First-principles data

Cd33Br64 [R-3] | r²SCAN+rVV10 | cell volume (hexagonal axes): 7834 Å³ | number of atoms in the cell: 291
Mn2CdSi [P4/mmm] | PBEsol | volume of the conventional unit cell (Z = 1): 53.47 Å³
SrBiSb2 [P4/mmm] | r²SCAN+rVV10 | cell volume V (Z = 1): 118.8 Å³
NaLiSb2Se4 [Cm] | PET-OMat-S (machine-learned potential) | cell volume V: 419.4 Å³ | number of formula units Z: 2
In2AlSb3 [C2221] | r2SCAN | volume of the conventional unit cell: 794.7 Å³ | number of atoms in the cell: 24
MgPtCuGa [F-43m] | PBEsol+SOC | cell volume V (16 atoms): 229.2 Å³
NbW2 [P-3m1] | r2SCAN | cell volume (3 atoms): 49.39 Å³ | volume per atom: 16.46 Å³
AuNiTe2 [R-3m] | PBEsol | cell volume V (hexagonal axes, Z = 3): 245.6 Å³
Si4GeSn3 [Amm2] | PBEsol | cell volume: 405.4 Å³ | number of formula units Z: 2 | volume per atom: 25.34 Å³
Na2SnBrI3 [I4mm] | N12 | cell volume: 606.1 Å³ | number of atoms in the cell: 14 | volume per atom: 43.29 Å³
β-Ga2O3 [C2/m] | PET-OMAD-S (machine-learned potential) | volume of the conventional unit cell: 211.5 Å³ | number of formula units Z: 4
CsAu3S2 [P-3m1] | HSE06 | volume of the unit cell (6 atoms): 197.0 Å³
TaNbO5 [Pmc21] | PBEsol | volume of the conventional unit cell (Z = 2): 242.4 Å³
zirconium diselenide [P42/nmc] | PBE | cell volume (Z = 2): 145.6 Å³
AlNi2Cu2 [R-3m] | PET-OMat-S (machine-learned potential) | unit cell volume (hexagonal axes): 177.9 Å³ | number of formula units Z: 3
NbO2 [P-1] | PBEsol | unit cell volume (9 atoms): 112.8 Å³
Ti2CrH2 [I4/mmm] | HSE06 | unit cell volume: 97.33 Å³ | number of formula units Z: 2 | volume per atom: 9.733 Å³
TaNbC2 [P4/mmm] | r2SCAN | unit cell volume: 44.71 Å³ | number of formula units Z: 1
K3Rh3Te5Se [Cm] | PBEsol | volume of the unit cell: 635.7 Å³ | number of atoms in the cell: 24 | volume per atom: 26.49 Å³
RbCd2AsTe [I-4m2] | PBE | cell volume V (10 atoms): 385.7 Å³
Rb3ScCl6 [Fm-3m] | PET-OMat-S (machine-learned potential) | conventional cell volume (Z = 4): 1406 Å³
Ba2Cu2PSbF2 [P4mm] | PBEsol | conventional cell volume (8 atoms): 165.0 Å³
YAuF6 [I4/m] | r2SCAN | volume of the conventional unit cell (64 atoms): 891.5 Å³
boron nitride [P-6m2] | HSE06+D3 | unit cell volume: 35.32 Å³ | number of atoms in the cell: 4
zirconium silicate [Cmmm] | PET-OMAD-S (machine-learned potential) | unit cell volume: 123.2 Å³ | number of atoms in the cell: 12 | volume per atom: 10.27 Å³
chalcopyrite copper aluminum ditelluride | r²SCAN+D3(BJ) | volume of the unit cell (16 atoms): 430.5 Å³ | volume per atom: 26.91 Å³
Cu3Au2AgPb2 [Amm2] | r2SCAN | unit-cell volume: 303.4 Å³ | number of formula units Z: 2 | volume per atom: 18.97 Å³
Sc3As [Pnma] | r2SCAN | unit-cell volume: 348.2 Å³ | number of atoms in the cell: 16 | volume per atom: 21.76 Å³
SrBaZr2O6 [Fm-3m] | PET-OMat-S (machine-learned potential) | unit cell volume: 594.8 Å³ | number of formula units Z: 4 | volume per atom: 14.87 Å³
D022 vanadium trialuminide | BEEF-vdW | unit cell volume: 117.6 Å³ | number of atoms in the cell: 8 | volume per atom: 14.70 Å³
half-Heusler NiMnSb [F-43m] | PET-OMat-S (machine-learned potential) | volume of the conventional unit cell (Z = 4): 207.0 Å³ | volume per atom: 17.25 Å³
(C2F4)5(C2IF3) [P1] | rev-vdW-DF2 | volume of the unit cell: 534.6 Å³ | number of formula units Z: 1 | volume per atom: 14.85 Å³